First-principles data

| formula | space group | functional | remark | result |
|---|---|---|---|---|
| Co2NiCu | P4mm | PBEsol | - | conventional cell volume (4 atoms) 42.40 Å³ |
| Ca2Au5Al2 | P4/mmm | PET-OMAD-S (machine-learned potential) | - | cell volume 178.7 Å³; number of atoms in the cell 9 |
| Pd2CuSb | Immm, orthorhombic | PBEsol | - | volume of the conventional unit cell (8 atoms) 123.4 Å³ |
| In2Al2NP3 | Amm2, orthorhombic | r2SCAN | - | cell volume 320.5 Å³; number of formula units Z 2; volume per atom 20.03 Å³ |
| α-caesium chloride | Pm-3m, cubic | PBEsol | - | unit cell volume (Z = 1) 67.34 Å³ |
| BaSrRh4Ge2As2 | Amm2 | PBEsol | - | conventional cell volume 398.1 Å³; number of atoms in the cell 20 |
| Mg4HgSe2Te3 | Imm2, orthorhombic | MACE-MPA-0 (machine-learned potential) | - | cell volume V 638.1 Å³; number of formula units Z 2 |
| MgHgS2 | Pmn21 | SevenNet-l3i5 (machine-learned potential) | - | unit cell volume 185.9 Å³; number of formula units Z 2 |
| Sr4Fe3O10 | I4/mmm | r²SCAN+U | - | unit cell volume 412.8 Å³; number of formula units Z 2; volume per atom 12.14 Å³ |
| Li2TiN2 | P-3m1, trigonal | LDA | - | volume of the unit cell (Z = 1) 42.42 Å³ |
| PuGe3 | Pm-3m, cubic | LDA | not the ground state | cell volume V 71.00 Å³; number of formula units Z 1; volume per atom 17.75 Å³ |
| BaCaFeF7 | P2/c | r²SCAN+U | - | unit-cell volume (40 atoms) 565.2 Å³; volume per atom 14.13 Å³ |